Calculated properties

When Ag2 Pb1 S2 [P-3m1] is calculated with DFT-r2SCAN, the density is 7.26 g/cm³, the energy above competing phases is 26 meV/atom and the cohesive energy is 3.21 eV/atom.
When Ca1 Co4 O5 [Pbcn] is calculated with r2SCAN+U, the density is 4.63 g/cm³ and the energy above competing phases is 42 meV/atom.
When Ni3 Pd5 [P4/mmm] is calculated with DFT-r2SCAN, the density is 10.92 g/cm³, the energy above competing phases is 37 meV/atom, the cohesive energy is 4.29 eV/atom and the states at Fermi level is 0.95 per eV per atom.
When cubic Laves phase HoPt2 is calculated with DFT-PBE, the density is 16.34 g/cm³, the energy above competing phases is 21 meV/atom and the states at Fermi level is 0.56 per eV per atom.
When Ba2 Ca1 F8 Pb1 [I4/mmm] is calculated with DFT-r2SCAN, the density is 5.34 g/cm³, the energy above competing phases is 35 meV/atom and the cohesive energy is 5.09 eV/atom.
When Ac1 N1 Rh1 [P4_2/mmc] is calculated with DFT-r2SCAN, the density is 9.81 g/cm³, the energy above competing phases is -66 meV/atom, the cohesive energy is 5.50 eV/atom and the states at Fermi level is 0.39 per eV per atom.
We ran r2SCAN+rVV10 on CuScS2 [R-3m] and found that its density is 3.34 g/cm³, its energy above competing phases is 121 meV/atom and its cohesive energy is 5.01 eV/atom.
We ran DFT-r2SCAN on Be2 Os4 Si3 [I4/mmm] and found that its density is 13.43 g/cm³, its energy above competing phases is 139 meV/atom, its cohesive energy is 6.30 eV/atom and its states at Fermi level is 0.40 per eV per atom.
When EuTaO4 (europium tantalate) [C2/c] is calculated with r2SCAN+rVV10, the density is 8.74 g/cm³, the energy above competing phases is -48 meV/atom and the cohesive energy is 7.01 eV/atom.
When Co2 O5 Rb2 [R32] is calculated with r2SCAN+U, the density is 3.37 g/cm³.
We ran DFT-r2SCAN on Na2Te4O9 (disodium tetratellurite) [P-1] and found that its density is 4.99 g/cm³, its energy above competing phases is -12 meV/atom and its cohesive energy is 3.76 eV/atom.
We ran DFT-PBEsol on Li2 N1 Ni1 [P6/mmm] and found that its density is 3.38 g/cm³ and its states at Fermi level is 0.32 per eV per atom.
We ran DFT-r2SCAN on VF3 (vanadium trifluoride) [R-3c] and found that its density is 3.58 g/cm³, its energy above competing phases is -123 meV/atom and its cohesive energy is 5.11 eV/atom. In experiments on it, the density is 3360 kg/m³, or 3.36 g/cm³ (rhombohedral) and the cohesive energy is 5.09 eV per atom (heats of formation).
We ran r2SCAN+rVV10 on RbMo3S3 [P63/m] and found that its density is 5.10 g/cm³ and its cohesive energy is 4.96 eV/atom.
When Ge3 Nb3 Re2 Ru1 [Ima2] is calculated with DFT-r2SCAN, the density is 11.41 g/cm³, the cohesive energy is 6.18 eV/atom and the states at Fermi level is 0.61 per eV per atom.
We ran DFT-PBE on B1 Pt2 Y1 [I-42d] and found that its density is 11.76 g/cm³, its energy above competing phases is 333 meV/atom, its cohesive energy is 6.06 eV/atom and its states at Fermi level is 0.43 per eV per atom.
We ran DFT-r2SCAN on Al12 Ca1 O27 Si4 [P-3] and found that its density is 3.87 g/cm³, its energy above competing phases is 26 meV/atom and its cohesive energy is 6.42 eV/atom.
When Mn4 Na5 O10 [P1] is calculated with r2SCAN+U, the density is 4.12 g/cm³.
When Ag1 B2 Li2 [R-3m] is calculated with r2SCAN+rVV10, the density is 4.11 g/cm³, the energy above competing phases is 55 meV/atom, the cohesive energy is 3.95 eV/atom and the states at Fermi level is 0.18 per eV per atom.
We ran r2SCAN+rVV10 on B1 Ca1 Cu1 O3 [P2_1/m] and found that its density is 3.91 g/cm³, its energy above competing phases is 17 meV/atom and its cohesive energy is 5.98 eV/atom.
When AgAu3O6 [P1] is calculated with r2SCAN+rVV10, the density is 10.30 g/cm³, the energy above competing phases is 44 meV/atom and the cohesive energy is 3.33 eV/atom.
When Bi3 Lu2 Y1 [P6_3/mcm] is calculated with DFT-r2SCAN, the density is 9.47 g/cm³, the energy above competing phases is 33 meV/atom, the cohesive energy is 4.22 eV/atom and the states at Fermi level is 0.13 per eV per atom.
We ran DFT-r2SCAN on Ti2TcAl [Fm-3m] and found that its density is 5.97 g/cm³, its cohesive energy is 5.32 eV/atom and its states at Fermi level is 0.35 per eV per atom.
We ran r2SCAN+U on Ba2FeNbO6 (barium ferroniobate) [Fm-3m] and found that its density is 6.44 g/cm³ and its energy above competing phases is -47 meV/atom.